## hcp Hf [P6_3/mmc]
GGA-PBEsol results
volume of the unit cell: 43.09 Å³
number of atoms in the cell: 2

## La4IrSe3 [Cmmm]
r2SCAN+rVV10 results
volume of the unit cell (Z = 2): 452.2 Å³
volume per atom: 28.26 Å³

## Mg5Ni3Sb [C222]
GGA-PBE results
volume of the unit cell (Z = 4): 650.5 Å³

## HfNiAs [P6_3/mmc]
HSE results
volume of the unit cell: 93.28 Å³
number of formula units Z: 2

## Fe3CoPt4 [C2/m]
PET-OMat-S (machine-learned potential) results
volume of the unit cell (Z = 2): 208.2 Å³

## MgPt2Al [P21]
r²SCAN results
volume of the unit cell: 121.8 Å³
number of atoms in the cell: 8

## HgPb2I3Cl [Cm]
MACE-MPA-0 (machine-learned potential) results
volume of the unit cell: 759.9 Å³
number of formula units Z: 2
volume per atom: 54.28 Å³

## CuAsSe [Pnma]
r2SCAN+rVV10 results
volume of the unit cell: 253.4 Å³
number of atoms in the cell: 12
volume per atom: 21.12 Å³

## RbCd2Zn2Sb3 [R-3m]
r2SCAN+rVV10 results
volume of the unit cell (hexagonal axes, 24 atoms): 712.6 Å³
volume per atom: 29.69 Å³

## Y4Mg3Mn2 [P2/m]
r²SCAN results
volume of the unit cell (9 atoms): 231.4 Å³
volume per atom: 25.71 Å³

## LaTeSe2O [P4/nmm]
r²SCAN results
volume of the unit cell (10 atoms): 239.2 Å³

## Sr2Ag2PAs [P-6m2]
r²SCAN results
volume of the unit cell: 144.8 Å³
number of formula units Z: 1

## Sc3Zn [I4/mmm]
AM05 results
volume of the unit cell (8 atoms): 164.3 Å³

## NaRhS2 [R-3m]
r²SCAN results
volume of the unit cell (hexagonal axes): 211.0 Å³
number of atoms in the cell: 12
volume per atom: 17.58 Å³

## TiS2O6 [P-3m1]
rev-vdW-DF2 results
volume of the unit cell: 123.2 Å³
number of formula units Z: 1
volume per atom: 13.69 Å³

## Y8CSe3S4 [R-3m]
r²SCAN results
volume of the unit cell (hexagonal axes): 1044 Å³
number of formula units Z: 3
volume per atom: 21.75 Å³